{"compound": "trigonal TiSnPtS6", "space_group": "P3m1", "system": "+0.8% biaxial strain in the (0001) plane", "method": "r2SCAN+rVV10", "lattice parameter a [Å]": 3.575, "lattice constant c [Å]": 16.83, "calculated density [g/cm³]": 4.939, "mean nearest-neighbour (NN) spacing [Å]": 2.468, "shortest S–neighbor distance in the first coordination shell [Å]": 2.395, "maximum distance from S to its first-shell neighbors [Å]": 2.549}
{"compound": "monoclinic Ge3Si", "space_group": "C2/m", "method": "DFT (r2SCAN)", "lattice parameter a [Å]": 13.15, "b [Å]": 3.966, "lattice constant c [Å]": 6.868, "calculated density [g/cm³]": 4.631, "mean nearest-neighbour (NN) spacing [Å]": 2.402, "interaxial angle β in the conventional cell [deg]": 100.0}
{"compound": "hexagonal Ag5In", "space_group": "P-62m", "system": "Pb_In center, 1 in 6", "method": "DFT (r2SCAN)", "lattice parameter a [Å]": 5.097, "lattice constant c [Å]": 4.836, "avg. dopant–NN distance (12 neighbors) [Å]": 2.997, "volumetric strain based on volume per atom [%]": 1.040}
{"compound": "φ-AgIn2", "space_group": "I4/mcm", "system": "Nb substituting for In, 1 in 16", "method": "DFT (r2SCAN)", "lattice parameter a [Å]": 6.860, "lattice constant c [Å]": 5.629, "avg. dopant–NN distance (15 neighbors) [Å]": 3.283, "volumetric strain based on volume per atom [%]": -1.952}
{"compound": "Ta5V", "space_group": "P4/mmm", "system": "-3% uniaxial strain along [110]", "method": "DFT (r2SCAN)", "lattice parameter a [Å]": 3.224, "lattice constant c [Å]": 9.926, "calculated density [g/cm³]": 15.40, "mean nearest-neighbour (NN) spacing [Å]": 2.756, "shortest Ta–neighbor distance in the first coordination shell [Å]": 2.706, "maximum distance from Ta to its first-shell neighbors [Å]": 3.433}
{"compound": "monoclinic TaW2S5Se", "space_group": "Cm", "method": "r2SCAN+D3(BJ)", "lattice parameter a [Å]": 5.621, "b [Å]": 9.757, "lattice constant c [Å]": 6.414, "interaxial angle β in the conventional cell [deg]": 106.8}
{"compound": "hexagonal Mg2Ag3Cd3", "space_group": "P-6m2", "method": "DFT (r2SCAN)", "lattice parameter a [Å]": 6.038, "lattice constant c [Å]": 4.793, "calculated density [g/cm³]": 7.784, "mean nearest-neighbour (NN) spacing [Å]": 2.959, "shortest Mg–neighbor distance in the first coordination shell [Å]": 2.951, "maximum distance from Mg to its first-shell neighbors [Å]": 3.019}
{"compound": "trigonal W3Se2Te4", "space_group": "P3m1", "method": "r2SCAN+rVV10", "lattice parameter a [Å]": 3.457, "lattice constant c [Å]": 21.53, "calculated density [g/cm³]": 9.087, "mean nearest-neighbour (NN) spacing [Å]": 2.664, "shortest Se–neighbor distance in the first coordination shell [Å]": 2.568, "maximum distance from Se to its first-shell neighbors [Å]": 2.569}